DFT results

Task: estimate the r2SCANh result for RaSr3Ti4O12 (P4/mmm) (remark: without LO-TO splitting).
Answer: highest Γ-point phonon frequency 796 cm⁻¹

Task: estimate the GFN1-xTB (tight binding) result for Al3PAs2 (P63mc) (remark: without LO-TO splitting).
Answer: highest Γ-point phonon frequency 429 cm⁻¹

Task: estimate the r2SCAN+rVV10 result for AgCd<sub>2</sub>InS<sub>4</sub> (#8) (remark: without LO-TO splitting).
Answer: highest Γ-point phonon frequency 329 cm⁻¹

Q: What does r2SCAN+U give for double perovskite CaFeO<sub>6</sub>Ti<sub>2</sub> (remark: has imaginary modes; without LO-TO splitting)?
A: The highest Γ-point phonon frequency is 777 cm⁻¹.

Q: What does rVV10 give for Cl<sub>4</sub>NaOTa (#5) (remark: without LO-TO splitting)?
A: The highest Γ-point phonon frequency is 483 cm⁻¹.

Q: What does LDA give for NpS (neptunium monosulfide) (#225) (remark: without LO-TO splitting)?
A: The highest Γ-point phonon frequency is 319 cm⁻¹.

Q: What does PBEsol give for Cd<sub>2</sub>CoMn (#123) (remark: without LO-TO splitting)?
A: The highest Γ-point phonon frequency is 232 cm⁻¹.

Q: What does PET-MAD-S 1.6 (machine-learned potential) give for O<sub>4</sub>PtSe (#82) (remark: without LO-TO splitting)?
A: The highest Γ-point phonon frequency is 753 cm⁻¹.